Computed values

compound & space group & theory & remark & result \\
\hline
Ag2MnAsS4 & I-4 & r²SCAN & has imaginary modes & softest phonon mode frequency (negative if unstable) -28 1/cm \\
SrCoPaO5 & C2/c & r2SCAN+U & - & E_f -2.91 eV per atom \\